Computed values

crystal	symmetry	method	remark	result
Y3Pd2Si3	Cmcm	r²SCAN + SOC	The undoped crystal's own electrons and holes change the coefficient by 10 μV/K or more up to 10²¹ per cm³ at 300 K, up to 10²¹ at 600 K and up to 10²¹ at 900 K, and the second set's often at heavier doping and lower temperature too. Those values hang on the overlap, and on giving electrons and holes the same relaxation time. HSE06 gives these bands no gap	Seebeck coefficient along a at zero doping and T = 600 K 20 uV/K; Seebeck coefficient along a at zero doping and T = 900 K 30 uV/K; intrinsic Seebeck coefficient along the b axis at 300 K -1 uV/K; intrinsic Seebeck coefficient along the b axis at 600 K 1 uV/K; intrinsic Seebeck coefficient along the b axis at 900 K 3 uV/K
InCdPS	R3m	HSE06 + SOC	-	Seebeck coefficient along a at zero doping and T = 900 K -428 uV/K; thermopower S (undoped, c direction, 900 K) -826 uV/K
Ni2BaS4	P21/m	r²SCAN + SOC	The undoped crystal's own electrons and holes change the coefficient by 10 μV/K or more up to 10¹⁸ per cm³ at 600 K and up to 10²⁰ at 900 K, and the second set's often at heavier doping and lower temperature too. Those values, of which some even have their sign reversed, hang on the gap, and on giving electrons and holes the same relaxation time. r2SCAN usually makes a gap too narrow. HSE06 gives these bands a gap of 1.95 eV	Seebeck coefficient α (undoped, direction of maximum σ, T = 600 K) -526 uV/K; Seebeck coefficient α (undoped, direction of maximum σ, T = 900 K) -415 uV/K; intrinsic Seebeck coefficient along the second most conductive axis at 600 K -453 uV/K; intrinsic Seebeck coefficient along the second most conductive axis at 900 K -376 uV/K; 600 K undoped thermopower along the axis of third-highest σ 106 uV/K; 900 K undoped thermopower along the axis of third-highest σ -15 uV/K
cadmium tin diphosphide chalcopyrite	-	HSE06 + SOC	-	Seebeck coefficient along a at zero doping and T = 900 K -417 uV/K; thermopower S (undoped, c direction, 900 K) -420 uV/K
α-AuSe	C2/m	r²SCAN + SOC	The undoped crystal's own electrons and holes change the coefficient by 10 μV/K or more up to 10²¹ per cm³ at 300 K, up to 10²¹ at 600 K and up to 10²¹ at 900 K, and the second set's often at heavier doping and lower temperature too. Those values, of which some even have their sign reversed, hang on the overlap, and on giving electrons and holes the same relaxation time. r2SCAN can close a real gap. HSE06 gives these bands no gap	thermopower S (undoped, T = 600 K) -12 uV/K; thermopower S (undoped, T = 900 K) -21 uV/K
ordered CdTe0.8S0.2	R3m	r²SCAN + SOC	The undoped crystal's own electrons and holes change the coefficient by 10 μV/K or more up to 10¹⁸ per cm³ at 600 K and up to 10¹⁹ at 900 K, and the second set's often at heavier doping and lower temperature too. Those values hang on the gap, and on giving electrons and holes the same relaxation time. r2SCAN usually makes a gap too narrow. HSE06 gives these bands a gap of 0.84 eV	thermopower S (undoped, T = 300 K) -381 uV/K; thermopower S (undoped, T = 600 K) -238 uV/K; thermopower S (undoped, T = 900 K) -181 uV/K
AuYBaTeSe2	Cmcm	r²SCAN + SOC	The undoped crystal's own electrons and holes change the coefficient by 10 μV/K or more up to 10¹⁸ per cm³ at 900 K, and the second set's often at heavier doping and lower temperature too. Those values hang on the gap, and on giving electrons and holes the same relaxation time. r2SCAN usually makes a gap too narrow. HSE06 gives these bands a gap of 1.43 eV	Seebeck coefficient along a at zero doping and T = 600 K 128 uV/K; Seebeck coefficient along a at zero doping and T = 900 K 30 uV/K; intrinsic Seebeck coefficient along the b axis at 600 K -907 uV/K; intrinsic Seebeck coefficient along the b axis at 900 K -682 uV/K; thermopower S (undoped, c direction, 600 K) 506 uV/K; thermopower S (undoped, c direction, 900 K) 357 uV/K
GaPtCuO4	Imma	HSE06 + SOC	-	Seebeck coefficient along a at zero doping and T = 900 K -719 uV/K; intrinsic Seebeck coefficient along the b axis at 900 K -728 uV/K; thermopower S (undoped, c direction, 900 K) -742 uV/K
BiO2	C2/c	r²SCAN + SOC	-	Seebeck coefficient α (undoped, direction of maximum σ, T = 900 K) -612 uV/K; intrinsic Seebeck coefficient along the second most conductive axis at 900 K -727 uV/K; 900 K undoped thermopower along the axis of third-highest σ -625 uV/K
ordered Bi2Te2.5S0.5	Cm	HSE06 + SOC	-	Seebeck coefficient α (undoped, direction of maximum σ, T = 300 K) -27 uV/K; Seebeck coefficient α (undoped, direction of maximum σ, T = 600 K) -24 uV/K; Seebeck coefficient α (undoped, direction of maximum σ, T = 900 K) -23 uV/K; intrinsic Seebeck coefficient along the second most conductive axis at 300 K -31 uV/K; intrinsic Seebeck coefficient along the second most conductive axis at 600 K -42 uV/K; intrinsic Seebeck coefficient along the second most conductive axis at 900 K -42 uV/K
Ag3SF	R3	HSE06 + SOC	-	thermopower S (undoped, T = 900 K) -469 uV/K
Ag2Ti4O9	C2/m	r²SCAN + SOC	-	thermopower S (undoped, T = 900 K) 135 uV/K
SnP2Se3S3	R3	HSE06 + SOC	-	thermopower S (undoped, T = 900 K) -212 uV/K
Zn2HgS3	Fdd2	r²SCAN + SOC	-	Seebeck coefficient along a at zero doping and T = 900 K -477 uV/K; intrinsic Seebeck coefficient along the b axis at 900 K -590 uV/K; thermopower S (undoped, c direction, 900 K) -497 uV/K
AlPtTa	F-43m	r²SCAN + SOC	The undoped crystal's own electrons and holes change the coefficient by 10 μV/K or more up to 10¹⁸ per cm³ at 600 K and up to 10¹⁹ at 900 K, and the second set's often at heavier doping and lower temperature too. Those values hang on the gap, and on giving electrons and holes the same relaxation time. HSE06 gives these bands a gap of 1.12 eV	thermopower S (undoped, T = 600 K) -124 uV/K; thermopower S (undoped, T = 900 K) -85 uV/K
IrAsP	P21/c	r²SCAN + SOC	The undoped crystal's own electrons and holes change the coefficient by 10 μV/K or more up to 10¹⁸ per cm³ at 900 K, and the second set's often at heavier doping and lower temperature too. Those values hang on the gap, and on giving electrons and holes the same relaxation time. r2SCAN usually makes a gap too narrow. HSE06 gives these bands a gap of 1.30 eV	Seebeck coefficient α (undoped, direction of maximum σ, T = 600 K) 604 uV/K; Seebeck coefficient α (undoped, direction of maximum σ, T = 900 K) 424 uV/K; intrinsic Seebeck coefficient along the second most conductive axis at 600 K 554 uV/K; intrinsic Seebeck coefficient along the second most conductive axis at 900 K 400 uV/K; 600 K undoped thermopower along the axis of third-highest σ -131 uV/K; 900 K undoped thermopower along the axis of third-highest σ -34 uV/K
Sr2CaBi2	P-3m1	r²SCAN + SOC	The undoped crystal's own electrons and holes change the coefficient by 10 μV/K or more up to 10¹⁸ per cm³ at 600 K and up to 10¹⁹ at 900 K, and the second set's often at heavier doping and lower temperature too. Those values hang on the gap, and on giving electrons and holes the same relaxation time. r2SCAN usually makes a gap too narrow. HSE06 gives these bands a gap of 0.32 eV	thermopower S (undoped, T = 300 K) -218 uV/K; thermopower S (undoped, T = 600 K) -104 uV/K; thermopower S (undoped, T = 900 K) -72 uV/K
Al4Zr3C6	R-3m	r²SCAN + SOC	The undoped crystal's own electrons and holes change the coefficient by 10 μV/K or more up to 10²¹ per cm³ at 300 K, up to 10²¹ at 600 K and up to 10²¹ at 900 K, and the second set's often at heavier doping and lower temperature too. Those values hang on the overlap, and on giving electrons and holes the same relaxation time. r2SCAN can close a real gap. HSE06 gives these bands no gap	thermopower S (undoped, T = 300 K) 2 uV/K; thermopower S (undoped, T = 900 K) 4 uV/K
SnCuSeF	P4/nmm	r²SCAN + SOC	The undoped crystal's own electrons and holes change the coefficient by 10 μV/K or more up to 10¹⁸ per cm³ at 600 K and up to 10¹⁹ at 900 K, and the second set's often at heavier doping and lower temperature too. Those values, of which some even have their sign reversed, hang on the gap, and on giving electrons and holes the same relaxation time. r2SCAN usually makes a gap too narrow. HSE06 gives these bands a gap of 1.23 eV	thermopower S (undoped, T = 600 K) -245 uV/K; thermopower S (undoped, T = 900 K) -172 uV/K
ordered Sb2Se2.25S0.75	P-1	r²SCAN + SOC	The undoped crystal's own electrons and holes change the coefficient by 10 μV/K or more up to 10¹⁸ per cm³ at 900 K, and the second set's often at heavier doping and lower temperature too. Those values hang on the gap, and on giving electrons and holes the same relaxation time. r2SCAN usually makes a gap too narrow. In the DFT code and without spin-orbit coupling, HSE06 gives these bands a gap of 1.48 eV	Seebeck coefficient α (undoped, direction of maximum σ, T = 600 K) -765 uV/K; Seebeck coefficient α (undoped, direction of maximum σ, T = 900 K) -532 uV/K; intrinsic Seebeck coefficient along the second most conductive axis at 600 K 38 uV/K; intrinsic Seebeck coefficient along the second most conductive axis at 900 K -50 uV/K; 600 K undoped thermopower along the axis of third-highest σ 126 uV/K; 900 K undoped thermopower along the axis of third-highest σ -39 uV/K
ZrSe5	Cmcm	r²SCAN + SOC	The undoped crystal's own electrons and holes change the coefficient by 10 μV/K or more up to 10¹⁸ per cm³ at 300 K, up to 10¹⁹ at 600 K and up to 10²⁰ at 900 K, and the second set's often at heavier doping and lower temperature too. Those values, of which some even have their sign reversed, hang on the gap, and on giving electrons and holes the same relaxation time. r2SCAN usually makes a gap too narrow. HSE06 gives these bands a gap of 0.19 eV	Seebeck coefficient along a at zero doping and T = 300 K -67 uV/K; Seebeck coefficient along a at zero doping and T = 600 K -67 uV/K; Seebeck coefficient along a at zero doping and T = 900 K -64 uV/K; intrinsic Seebeck coefficient along the b axis at 300 K 45 uV/K; intrinsic Seebeck coefficient along the b axis at 600 K 60 uV/K; intrinsic Seebeck coefficient along the b axis at 900 K 67 uV/K
Cu(C4H4N2)(SCN)	P21	r²SCAN + SOC	-	Seebeck coefficient α (undoped, direction of maximum σ, T = 900 K) 814 uV/K; intrinsic Seebeck coefficient along the second most conductive axis at 900 K 809 uV/K
Hg2SnSiP4	I-4	HSE06 + SOC	-	thermopower S (undoped, T = 900 K) -428 uV/K
BiCuCa	P63/mmc	r²SCAN + SOC	The undoped crystal's own electrons and holes change the coefficient by 10 μV/K or more up to 10²⁰ per cm³ at 300 K, up to 10²⁰ at 600 K and up to 10²⁰ at 900 K, and the second set's often at heavier doping and lower temperature too. Those values, of which some even have their sign reversed, hang on the overlap, and on giving electrons and holes the same relaxation time. r2SCAN can close a real gap	thermopower S (undoped, T = 300 K) -40 uV/K; thermopower S (undoped, T = 600 K) -51 uV/K; thermopower S (undoped, T = 900 K) -50 uV/K